First-principles data

Calculations on Ni2O6Rb2Te [C2/m] with r²SCAN+U shifted to the HSE06 gap yield a n∞ of 1.83, an optical permittivity ε_opt of 3.34, a refractive index at a wavelength of 589 nm of 1.86, a Δn (long-wavelength limit) of 0.085, a birefringence Δn at 589 nm of 0.094 and a constringence of 37.
With r²SCAN shifted to the HSE06 gap, we obtain for MnCN2 [R-3m] a n∞ of 2.15, an optical permittivity ε_opt of 4.61, a refractive index at a wavelength of 589 nm of 2.22, a Δn (long-wavelength limit) of 0.803, a birefringence Δn at 589 nm of 0.896 and a constringence of 20.
With r²SCAN+rVV10 shifted to the HSE06 gap, we obtain for CdCl8Y2 [C2/m] a n∞ of 1.87, an optical permittivity ε_opt of 3.50, a refractive index at a wavelength of 589 nm of 1.91, a Δn (long-wavelength limit) of 0.087, a birefringence Δn at 589 nm of 0.095 and a constringence of 37.
With r²SCAN shifted to the HSE06 gap, we obtain for Ho5O12Tc2 [C2/m] a n∞ of 2.52, an optical permittivity ε_opt of 6.35, a refractive index at a wavelength of 589 nm of 2.06, a Δn (long-wavelength limit) of 0.815, a birefringence Δn at 589 nm of 0.378 and an absorption threshold for vertical transitions at α = 1 μm⁻¹ of 1.32 eV.
With r²SCAN shifted to the HSE06 gap, we obtain for KO5VZr [C2/c] a n∞ of 1.96, an optical permittivity ε_opt of 3.86, a refractive index at a wavelength of 589 nm of 2.02, a Δn (long-wavelength limit) of 0.096, a birefringence Δn at 589 nm of 0.104 and a constringence of 24.
Calculations on C24H30N2O6 [P1] with r²SCAN+rVV10 shifted to the HSE06 gap yield a n∞ of 1.70, an optical permittivity ε_opt of 2.89, a refractive index at a wavelength of 589 nm of 1.74, a Δn (long-wavelength limit) of 0.148, a birefringence Δn at 589 nm of 0.183 and a constringence of 22.
With r²SCAN+rVV10 shifted to the HSE06 gap, we obtain for Cd(C2H6OS)2(SCN)2 [P-1] a n∞ of 1.76, an optical permittivity ε_opt of 3.10, a refractive index at a wavelength of 589 nm of 1.79, a Δn (long-wavelength limit) of 0.305, a birefringence Δn at 589 nm of 0.337 and a constringence of 32.
Calculations on Na2TlGdI6 [C2] with r²SCAN+rVV10 shifted to the HSE06 gap yield a n∞ of 1.90, an optical permittivity ε_opt of 3.63, a refractive index at a wavelength of 589 nm of 1.96, a Δn (long-wavelength limit) of 0.028, a birefringence Δn at 589 nm of 0.032 and a constringence of 24.
Calculations on F7LaTi [P21/c] with r²SCAN shifted to the HSE06 gap yield a n∞ of 1.54, an optical permittivity ε_opt of 2.39, a refractive index at a wavelength of 589 nm of 1.56, a Δn (long-wavelength limit) of 0.014, a birefringence Δn at 589 nm of 0.015 and a constringence of 53.
Calculations on Ca2CuIO2 [R-3m] with r²SCAN shifted to the HSE06 gap yield a n∞ of 2.01, an optical permittivity ε_opt of 4.05, a refractive index at a wavelength of 589 nm of 2.09, a Δn (long-wavelength limit) of 0.046, a birefringence Δn at 589 nm of 0.071 and a constringence of 17.
With r²SCAN+rVV10 shifted to the HSE06 gap, we obtain for InSeBr [C2/m] a n∞ of 2.27, an optical permittivity ε_opt of 5.17, a refractive index at a wavelength of 589 nm of 2.43, a Δn (long-wavelength limit) of 0.039, a birefringence Δn at 589 nm of 0.051 and an absorption threshold for vertical transitions at α = 1 μm⁻¹ of 2.38 eV.
Calculations on O12TiTl2U3 [R-3m] with r²SCAN shifted to the HSE06 gap+SOC yield a n∞ of 2.11, an optical permittivity ε_opt of 4.44, a refractive index at a wavelength of 589 nm of 2.18, a Δn (long-wavelength limit) of 0.038, a birefringence Δn at 589 nm of 0.031 and a constringence of 19.